DFT results

* Li2 O4 Ra1 Zn2 (No. 12): r2SCAN formation enthalpy -1.97 eV per atom
* CsMnSb (P4/nmm): r²SCAN+rVV10 formation enthalpy -0.54 eV per atom